First-principles data

AlSiP [P3m1], holes; r2SCAN with spin–orbit coupling; Seebeck coefficient at 300 K (doping 1e+18 per cm³): 519 μV/K; Seebeck coefficient at 300 K (doping 1e+19 per cm³): 325 μV/K; Seebeck coefficient at 300 K (doping 1e+20 per cm³): 150 μV/K; Seebeck coefficient at 300 K (doping 1e+21 per cm³): 45 μV/K
strontium tetraborate [Pmn2_1], mobile electrons; r2SCAN with spin–orbit coupling; Seebeck coefficient at 300 K (doping 1e+18 per cm³): -532 μV/K; Seebeck coefficient at 300 K (doping 1e+19 per cm³): -336 μV/K; Seebeck coefficient at 300 K (doping 1e+20 per cm³): -160 μV/K; Seebeck coefficient at 300 K (doping 1e+21 per cm³): -46 μV/K
ordered Hf0.5Zr0.5O2 [P4/nbm], p-type conduction; r2SCAN with spin–orbit coupling; Seebeck coefficient at 300 K (doping 1e+18 per cm³): 816 μV/K; Seebeck coefficient at 300 K (doping 1e+19 per cm³): 618 μV/K; Seebeck coefficient at 300 K (doping 1e+20 per cm³): 421 μV/K; Seebeck coefficient at 300 K (doping 1e+21 per cm³): 230 μV/K
4H-germanium [P6_3/mmc], mobile electrons; r2SCAN with spin–orbit coupling (remark: The undoped crystal's own electrons and holes change the coefficient by 10 μV/K or more up to 10¹⁹ per cm³ at 600 K and up to 10¹⁹ at 900 K, and the second set's often at heavier doping and lower temperature too. Those values hang on the gap, and on giving electrons and holes the same relaxation time. r2SCAN usually makes a gap too narrow); Seebeck coefficient at 300 K (doping 1e+18 per cm³): -289 μV/K; Seebeck coefficient at 300 K (doping 1e+19 per cm³): -124 μV/K; Seebeck coefficient at 300 K (doping 1e+20 per cm³): -97 μV/K; Seebeck coefficient at 300 K (doping 1e+21 per cm³): -36 μV/K
YAg3Te3 [R-3], mobile electrons; r2SCAN with spin–orbit coupling (remark: The undoped crystal's own electrons and holes change the coefficient by 10 μV/K or more up to 10¹⁸ per cm³ at 900 K, and the second set's often at heavier doping and lower temperature too. Those values hang on the gap, and on giving electrons and holes the same relaxation time. r2SCAN usually makes a gap too narrow. HSE06 gives these bands a gap of 1.48 eV); Seebeck coefficient at 300 K (doping 1e+18 per cm³): -458 μV/K; Seebeck coefficient at 300 K (doping 1e+19 per cm³): -289 μV/K; Seebeck coefficient at 300 K (doping 1e+20 per cm³): -181 μV/K; Seebeck coefficient at 300 K (doping 1e+21 per cm³): -69 μV/K
beta-K2Hg3Ge2S8, mobile electrons; HSE06 with spin–orbit coupling; Seebeck coefficient at 300 K (doping 1e+18 per cm³): -378 μV/K; Seebeck coefficient at 300 K (doping 1e+19 per cm³): -190 μV/K; Seebeck coefficient at 300 K (doping 1e+20 per cm³): -58 μV/K
hexagonal perovskite Ba5Nb4O15, mobile electrons; HSE06 with spin–orbit coupling; Seebeck coefficient at 300 K (doping 1e+18 per cm³): -551 μV/K; Seebeck coefficient at 300 K (doping 1e+19 per cm³): -355 μV/K; Seebeck coefficient at 300 K (doping 1e+20 per cm³): -184 μV/K; Seebeck coefficient at 300 K (doping 1e+21 per cm³): -106 μV/K
Mg3SeS2 [Cc], holes; r2SCAN with spin–orbit coupling; Seebeck coefficient at 300 K (doping 1e+18 per cm³): 652 μV/K; Seebeck coefficient at 300 K (doping 1e+19 per cm³): 454 μV/K; Seebeck coefficient at 300 K (doping 1e+20 per cm³): 264 μV/K; Seebeck coefficient at 300 K (doping 1e+21 per cm³): 102 μV/K
ordered Hg0.5Cd0.5Te [P-4m2], p-type conduction; HSE06 with spin–orbit coupling; Seebeck coefficient at 300 K (doping 1e+18 per cm³): 443 μV/K; Seebeck coefficient at 300 K (doping 1e+19 per cm³): 250 μV/K; Seebeck coefficient at 300 K (doping 1e+20 per cm³): 92 μV/K; Seebeck coefficient at 300 K (doping 1e+21 per cm³): 27 μV/K
BaAlNbO5 [C2/c], holes; HSE06 with spin–orbit coupling; Seebeck coefficient at 300 K (doping 1e+18 per cm³): 700 μV/K; Seebeck coefficient at 300 K (doping 1e+19 per cm³): 502 μV/K; Seebeck coefficient at 300 K (doping 1e+20 per cm³): 308 μV/K; Seebeck coefficient at 300 K (doping 1e+21 per cm³): 136 μV/K
InNbO3 [R-3], p-type conduction; r2SCAN with spin–orbit coupling (remark: The undoped crystal's own electrons and holes change the coefficient by 10 μV/K or more up to 10¹⁸ per cm³ at 900 K, and the second set's often at heavier doping and lower temperature too. Those values hang on the gap, and on giving electrons and holes the same relaxation time. r2SCAN usually makes a gap too narrow. HSE06 gives these bands a gap of 1.53 eV); Seebeck coefficient at 300 K (doping 1e+18 per cm³): 421 μV/K; Seebeck coefficient at 300 K (doping 1e+19 per cm³): 229 μV/K; Seebeck coefficient at 300 K (doping 1e+20 per cm³): 79 μV/K; Seebeck coefficient at 300 K (doping 1e+21 per cm³): 19 μV/K
CaTe2O5 [P2_1/c], mobile electrons; HSE06 with spin–orbit coupling; Seebeck coefficient at 300 K (doping 1e+18 per cm³): -493 μV/K; Seebeck coefficient at 300 K (doping 1e+19 per cm³): -297 μV/K; Seebeck coefficient at 300 K (doping 1e+20 per cm³): -124 μV/K; Seebeck coefficient at 300 K (doping 1e+21 per cm³): -36 μV/K
MgAl2GeN4 [I-42m], electrons; HSE06 with spin–orbit coupling; Seebeck coefficient at 300 K (doping 1e+18 per cm³): -444 μV/K; Seebeck coefficient at 300 K (doping 1e+19 per cm³): -256 μV/K; Seebeck coefficient at 300 K (doping 1e+20 per cm³): -113 μV/K; Seebeck coefficient at 300 K (doping 1e+21 per cm³): -30 μV/K
Mg(BF4)F [C2/c], mobile electrons; r2SCAN with spin–orbit coupling; Seebeck coefficient at 300 K (doping 1e+18 per cm³): -430 μV/K; Seebeck coefficient at 300 K (doping 1e+19 per cm³): -238 μV/K; Seebeck coefficient at 300 K (doping 1e+20 per cm³): -82 μV/K
HfP2S6 [Fdd2], p-type conduction; r2SCAN with spin–orbit coupling; Seebeck coefficient at 300 K (doping 1e+18 per cm³): 675 μV/K; Seebeck coefficient at 300 K (doping 1e+19 per cm³): 477 μV/K; Seebeck coefficient at 300 K (doping 1e+20 per cm³): 280 μV/K; Seebeck coefficient at 300 K (doping 1e+21 per cm³): 90 μV/K
Sn2S3 [P21/m], electrons; r2SCAN with spin–orbit coupling (remark: The undoped crystal's own electrons and holes change the coefficient by 10 μV/K or more up to 10¹⁸ per cm³ at 600 K and up to 10¹⁹ at 900 K, and the second set's often at heavier doping and lower temperature too. Those values hang on the gap, and on giving electrons and holes the same relaxation time. r2SCAN usually makes a gap too narrow. HSE06 gives these bands a gap of 0.95 eV); Seebeck coefficient at 300 K (doping 1e+18 per cm³): -490 μV/K; Seebeck coefficient at 300 K (doping 1e+19 per cm³): -298 μV/K; Seebeck coefficient at 300 K (doping 1e+20 per cm³): -137 μV/K; Seebeck coefficient at 300 K (doping 1e+21 per cm³): -51 μV/K
CaY2F8 [Fmm2], mobile electrons; r2SCAN with spin–orbit coupling; Seebeck coefficient at 300 K (doping 1e+18 per cm³): -435 μV/K; Seebeck coefficient at 300 K (doping 1e+19 per cm³): -242 μV/K; Seebeck coefficient at 300 K (doping 1e+20 per cm³): -86 μV/K; Seebeck coefficient at 300 K (doping 1e+21 per cm³): -24 μV/K
alpha-strontium pyrovanadate, mobile electrons; HSE06 with spin–orbit coupling (remark: The electrons are so heavy that they may hop rather than move in bands, which the calculation assumes); Seebeck coefficient at 300 K (doping 1e+18 per cm³): -716 μV/K; Seebeck coefficient at 300 K (doping 1e+19 per cm³): -518 μV/K; Seebeck coefficient at 300 K (doping 1e+20 per cm³): -319 μV/K; Seebeck coefficient at 300 K (doping 1e+21 per cm³): -121 μV/K
L12 TiPt3 [Pm-3m], holes; HSE06 with spin–orbit coupling; Seebeck coefficient at 300 K (doping 1e+18 per cm³): -21 μV/K; Seebeck coefficient at 300 K (doping 1e+19 per cm³): -21 μV/K; Seebeck coefficient at 300 K (doping 1e+20 per cm³): -21 μV/K; Seebeck coefficient at 300 K (doping 1e+21 per cm³): 7 μV/K
BaSrCr2O8 [R-3], p-type conduction; HSE06 with spin–orbit coupling; Seebeck coefficient at 300 K (doping 1e+18 per cm³): 779 μV/K; Seebeck coefficient at 300 K (doping 1e+19 per cm³): 580 μV/K; Seebeck coefficient at 300 K (doping 1e+20 per cm³): 383 μV/K; Seebeck coefficient at 300 K (doping 1e+21 per cm³): 191 μV/K
orthorhombic Y2W3O12 [Pbcn], holes; HSE06 (remark: The holes are so heavy that they may hop rather than move in bands, which the calculation assumes); Seebeck coefficient at 300 K (doping 1e+18 per cm³): 735 μV/K; Seebeck coefficient at 300 K (doping 1e+19 per cm³): 537 μV/K; Seebeck coefficient at 300 K (doping 1e+20 per cm³): 340 μV/K; Seebeck coefficient at 300 K (doping 1e+21 per cm³): 149 μV/K
CaHf(BO3)2 [R-3], mobile electrons; HSE06 with spin–orbit coupling; Seebeck coefficient at 300 K (doping 1e+18 per cm³): -649 μV/K; Seebeck coefficient at 300 K (doping 1e+19 per cm³): -451 μV/K; Seebeck coefficient at 300 K (doping 1e+20 per cm³): -257 μV/K; Seebeck coefficient at 300 K (doping 1e+21 per cm³): -96 μV/K
silver hexafluorogermanate [P2_1/c], mobile electrons; r2SCAN with spin–orbit coupling; Seebeck coefficient at 300 K (doping 1e+18 per cm³): -412 μV/K; Seebeck coefficient at 300 K (doping 1e+19 per cm³): -220 μV/K; Seebeck coefficient at 300 K (doping 1e+20 per cm³): -72 μV/K
Cu2CdSiTe2S2 [C2], mobile electrons; HSE06 with spin–orbit coupling; Seebeck coefficient at 300 K (doping 1e+18 per cm³): -270 μV/K; Seebeck coefficient at 300 K (doping 1e+19 per cm³): -104 μV/K; Seebeck coefficient at 300 K (doping 1e+20 per cm³): -58 μV/K
Ag3PTe4 [Pmn2_1], p-type conduction; r2SCAN with spin–orbit coupling (remark: The undoped crystal's own electrons and holes change the coefficient by 10 μV/K or more up to 10¹⁸ per cm³ at 300 K, up to 10¹⁹ at 600 K and up to 10²⁰ at 900 K, and the second set's often at heavier doping and lower temperature too. Those values hang on the gap, and on giving electrons and holes the same relaxation time. r2SCAN usually makes a gap too narrow. HSE06 gives these bands a gap of 0.52 eV); Seebeck coefficient at 300 K (doping 1e+20 per cm³): 66 μV/K; Seebeck coefficient at 300 K (doping 1e+21 per cm³): 50 μV/K
cesium diuranate [C2/m], p-type conduction; r2SCAN with spin–orbit coupling (remark: The undoped crystal's own electrons and holes change the coefficient by 10 μV/K or more up to 10¹⁸ per cm³ at 900 K, and the second set's often at heavier doping and lower temperature too. Those values hang on the gap, and on giving electrons and holes the same relaxation time. r2SCAN usually makes a gap too narrow. HSE06 gives these bands a gap of 2.96 eV); Seebeck coefficient at 300 K (doping 1e+18 per cm³): 610 μV/K; Seebeck coefficient at 300 K (doping 1e+19 per cm³): 413 μV/K; Seebeck coefficient at 300 K (doping 1e+20 per cm³): 223 μV/K; Seebeck coefficient at 300 K (doping 1e+21 per cm³): 68 μV/K
Y3PO3 [C2/m], p-type conduction; r2SCAN with spin–orbit coupling; Seebeck coefficient at 300 K (doping 1e+18 per cm³): 561 μV/K; Seebeck coefficient at 300 K (doping 1e+19 per cm³): 363 μV/K; Seebeck coefficient at 300 K (doping 1e+20 per cm³): 174 μV/K; Seebeck coefficient at 300 K (doping 1e+21 per cm³): 50 μV/K
K2Cu2ThS4 [C2/m], mobile electrons; HSE06 with spin–orbit coupling; Seebeck coefficient at 300 K (doping 1e+18 per cm³): -547 μV/K; Seebeck coefficient at 300 K (doping 1e+19 per cm³): -350 μV/K; Seebeck coefficient at 300 K (doping 1e+20 per cm³): -158 μV/K; Seebeck coefficient at 300 K (doping 1e+21 per cm³): -26 μV/K
CaRh2Si2 [I4/mmm], electrons; r2SCAN with spin–orbit coupling (remark: The undoped crystal's own electrons and holes change the coefficient by 10 μV/K or more up to 10²¹ per cm³ at 300 K, up to 10²¹ at 600 K and up to 10²¹ at 900 K, and the second set's often at heavier doping and lower temperature too. Those values, of which some even have their sign reversed, hang on the overlap, and on giving electrons and holes the same relaxation time. HSE06 gives these bands no gap); Seebeck coefficient at 300 K (doping 1e+18 per cm³): 0 μV/K; Seebeck coefficient at 300 K (doping 1e+19 per cm³): 0 μV/K; Seebeck coefficient at 300 K (doping 1e+20 per cm³): 0 μV/K; Seebeck coefficient at 300 K (doping 1e+21 per cm³): 0 μV/K
KLi2BO3 [Pnma], mobile electrons; HSE06 with spin–orbit coupling; Seebeck coefficient at 300 K (doping 1e+18 per cm³): -423 μV/K; Seebeck coefficient at 300 K (doping 1e+19 per cm³): -231 μV/K; Seebeck coefficient at 300 K (doping 1e+20 per cm³): -78 μV/K
Sr4BiSbO [I4mm], p-type conduction; r2SCAN with spin–orbit coupling (remark: The undoped crystal's own electrons and holes change the coefficient by 10 μV/K or more up to 10¹⁸ per cm³ at 900 K, and the second set's often at heavier doping and lower temperature too. Those values hang on the gap, and on giving electrons and holes the same relaxation time. r2SCAN usually makes a gap too narrow. HSE06 gives these bands a gap of 1.11 eV); Seebeck coefficient at 300 K (doping 1e+18 per cm³): 406 μV/K; Seebeck coefficient at 300 K (doping 1e+19 per cm³): 220 μV/K; Seebeck coefficient at 300 K (doping 1e+20 per cm³): 86 μV/K; Seebeck coefficient at 300 K (doping 1e+21 per cm³): 21 μV/K
Ba3Al2P4 [Pnma], mobile electrons; r2SCAN with spin–orbit coupling; Seebeck coefficient at 300 K (doping 1e+18 per cm³): -534 μV/K; Seebeck coefficient at 300 K (doping 1e+19 per cm³): -342 μV/K; Seebeck coefficient at 300 K (doping 1e+20 per cm³): -183 μV/K; Seebeck coefficient at 300 K (doping 1e+21 per cm³): -58 μV/K